First-principles data

ZrTiSi (space group P4/nmm)
functional: r2SCAN meta-GGA
largest spin moment within a sphere: 0.65 μB

antiperovskite Lu₃AlC
functional: HSE06 hybrid DFT
formation energy: -0.57 eV per atom

V₄Mn₅Al (space group P4/mmm)
functional: r2SCAN meta-GGA
magnetisation: 0.39 T
spin polarisation at Fermi level: 14 %

ScIBr (space group P2₁/m)
functional: HSE06 hybrid DFT
theoretical layer band gap: 0.65 eV

ScFe₆Ga₆ (space group Immm)
functional: r2SCAN meta-GGA
highest mode slope: 5.0 cm-1/GPa
highest mode Gruneisen parameter: 2.01
least Gruneisen parameter of modes from 50 cm-1: 1.0
bulk modulus: 126 GPa

TiNbMo4 (space group Cmmm)
functional: r2SCAN meta-GGA
states at the Fermi level: 0.54 per eV per atom

Zr₃Ti₃NiAs₂ (space group P6̄2m)
functional: r2SCAN meta-GGA
elastic constant (C11): 234 GPa
elastic constant (C12): 101 GPa
elastic constant (C13): 99.3 GPa
elastic constant (C33): 199 GPa
elastic constant (C44): 103 GPa

amorphous indium zirconium aluminum oxide (Zr/(In+Zr+Al) = 0.17, Al/(In+Zr+Al) = 0.16)
functional: r2SCAN meta-GGA
remark: a learned potential made the glass
static dielectric constant: 15.345

molybdenum sulfide selenide (MoSeS) (space group P6̄m2), Se_Mo, 1a site at x = 0, y = 0, z = 0, growth conditions giving the lowest defect formation energy
functional: r²SCAN+rVV10 with HSE06 band edges
remark: further charges may be stable
formation energy with Fermi level at valence band top (charge 0): 3.67 eV
formation energy with Fermi level at valence band top (charge -1): 4.34 eV
formation energy with Fermi level at valence band top (charge -2): 5.65 eV

1L GaSe on a Tl(0001) electrode
functional: r²SCAN+rVV10
unrelaxed work of separation: 0.345 J/m²
spacing: 3.26 Å
work function of the contact: 3.56 eV
change of vacuum level on adding the sheet: 0.236 eV

titanium diselenide (TiSe₂) (space group P6₃mc)
functional: r²SCAN+rVV10
states at the Fermi level per eV per atom of its element (Ti 3d): 0.43
states at the Fermi level per eV per atom of its element (Se 4p): 0.067

rhombohedral chromium tribromide
functional: r²SCAN+U+rVV10
elastic constant (C15): -1.8 GPa